Computed values

F7LaSn [P21/c] | r²SCAN | average atomic basin volume of lanthanum from Bader analysis 17.8 Å³ | average atomic basin volume of tin from Bader analysis 9.2 Å³ | average atomic basin volume of fluorine from Bader analysis 16.1 Å³
Ce3K4NaS8 [R-3m] | r²SCAN+rVV10 | average atomic basin volume of potassium from Bader analysis 21.2 Å³ | average atomic basin volume of sodium from Bader analysis 9.3 Å³ | average atomic basin volume of cerium from Bader analysis 19.2 Å³ | average atomic basin volume of sulfur from Bader analysis 34.6 Å³
NiPt [P2/m] | r²SCAN | average atomic basin volume of nickel from Bader analysis 10.2 Å³ | average atomic basin volume of platinum from Bader analysis 16.2 Å³
Mg4Pt5Ta [P4/mmm] | r²SCAN | average atomic basin volume of magnesium from Bader analysis 5.1 Å³ | average atomic basin volume of tantalum from Bader analysis 13.2 Å³ | average atomic basin volume of platinum from Bader analysis 24.5 Å³
Ag6InMg2 [P42/mnm] | r²SCAN | average atomic basin volume of magnesium from Bader analysis 6.3 Å³ | average atomic basin volume of silver from Bader analysis 21.3 Å³ | average atomic basin volume of indium from Bader analysis 21.8 Å³
Cs2I2ORb2 [I4/mmm] | r²SCAN+rVV10 | average atomic basin volume of cesium from Bader analysis 41.2 Å³ | average atomic basin volume of rubidium from Bader analysis 27.7 Å³ | average atomic basin volume of oxygen from Bader analysis 20.2 Å³ | average atomic basin volume of iodine from Bader analysis 60.0 Å³
IrRu2V [P1] | r²SCAN | average atomic basin volume of vanadium from Bader analysis 9.0 Å³ | average atomic basin volume of ruthenium from Bader analysis 14.5 Å³ | average atomic basin volume of iridium from Bader analysis 16.3 Å³
FeGeMg [Pnma] | r²SCAN | average atomic basin volume of magnesium from Bader analysis 6.2 Å³ | average atomic basin volume of iron from Bader analysis 15.5 Å³ | average atomic basin volume of germanium from Bader analysis 27.1 Å³